Within r²SCAN+D3(BJ), Br9C7N (Fdd2, No. 43) is found to have a formation enthalpy of 0.08 eV per atom.